DFT results

GaBP2 (space group P3m1) by PET-MAD-S 1.6 (machine-learned potential) -> ΔH$_f$ -0.2 eV per atom